Calculated properties

hexagonal LaPd₃Au₂ intermetallic (P6/mmm, #191) was studied in MS-B86bl, where its unit cell volume equals 115.2 Å³, its number of formula units Z equals 1 and its volume per atom equals 19.20 Å³.

tetragonal BaLa₃As₃S (P4/mmm, #123) was studied in r2SCAN meta-GGA, where its cell volume (8 atoms) equals 244.6 Å³.

Within r2SCAN meta-GGA, La2Pd5Au12 (R-3m) is found to have a volume of the unit cell (hexagonal axes, Z = 3) of 1083 Å³.

orthorhombic Pt₅Ga₃ intermetallic (Pbam, #55) was studied in PET-OMat-S (machine-learned potential), where its unit cell volume (16 atoms) equals 245.1 Å³.

TiPd4 (I4/m) was studied in DFT (PBEsol), where its cell volume (Z = 2) equals 145.8 Å³ and its volume per atom equals 14.58 Å³.

Within DFT (PBEsol), orthorhombic titanium molybdenum silicide (TiMoSi₄) (F222, #22) is found to have a unit cell volume of 324.2 Å³ and a number of formula units Z of 4.

orthorhombic SmNi₄Sn intermetallic (Cmmm, #65) was studied in r2SCAN meta-GGA, where its cell volume equals 183.2 Å³, its number of formula units Z equals 2 and its volume per atom equals 15.27 Å³.

NbFe6Sn6 (P6/mmm) was studied in DFT (PBEsol), where its conventional cell volume equals 209.0 Å³ and its number of formula units Z equals 1.

orthorhombic erbium titanium iron carbide (ErTiFe₁₁C) (Imm2, #44) was studied in DFT (PBE), where its conventional cell volume equals 346.9 Å³ and its number of formula units Z equals 2.

Within r2SCAN meta-GGA, TiGeSi2O8 (Immm) is found to have a conventional cell volume (24 atoms) of 212.2 Å³ and a volume per atom of 8.843 Å³.

Within r2SCAN meta-GGA, tetragonal Eu₂Zn₇Al intermetallic (P-4m2, #115) is found to have a unit cell volume (10 atoms) of 191.6 Å³.

Ti2Mo5 (R-3m) was studied in EAM (force field), where its cell volume V (hexagonal axes) equals 339.1 Å³ and its number of atoms in the cell equals 21.

Within MS-B86bl, tetragonal chromium heminitride (I4₁/amd, #141) is found to have a unit cell volume of 112.1 Å³, a number of atoms in the cell of 12 and a volume per atom of 9.343 Å³.

CuZn3Sn2 (Pmm2) was studied in DFT (PBEsol), where its volume of the conventional unit cell equals 111.8 Å³, its number of atoms in the cell equals 6 and its volume per atom equals 18.64 Å³.

Within PET-MAD-S 1.6 (machine-learned potential), rhombohedral Pb₃Sn₂S₂Se₃ (R3m, #160) is found to have a unit cell volume (hexagonal axes, 30 atoms) of 828.4 Å³.

Sr3AlO (Pm-3m) was studied in HSEsol, where its cell volume V (5 atoms) equals 135.0 Å³ and its volume per atom equals 26.99 Å³.